Calculated properties

compound, space group, case, functional, result
YSc2Al9, Cmmm, -, DFT-r2SCAN, "line resistivity at 8 nm linewidth and 300 K (square cross-section, r2SCAN with any spin-orbit coupling correction) 20.8 μΩ-cm; τ_Drude (300 K, r2SCAN, SOC-corrected where applicable) 20.5 fs; ρ_ph(77 K) from Ziman's formula (r2SCAN, with any SOC correction) 0.61 μΩ-cm; Drude plasma frequency from r2SCAN, SOC-corrected where applicable 5.68 eV; temperature coefficient of the phonon-limited resistivity at 300 K (r2SCAN, with any spin-orbit correction) 0.403 % per K; ratio of worst-direction to best-direction resistivity in r2SCAN, after any SOC correction 1.13"
beta-MoGe₂, -, spin-orbit: if heavy, DFT-r2SCAN, "line resistivity at 8 nm linewidth and 300 K (square cross-section, r2SCAN with any spin-orbit coupling correction) 38.7 μΩ-cm"
orthorhombic ordered Mg₀.₅Zn₀.₅TiAl₂, Pmmm, spin-orbit: if heavy, DFT-r2SCAN, "line resistivity at 8 nm linewidth and 300 K (square cross-section, r2SCAN with any spin-orbit coupling correction) 22.1 μΩ-cm"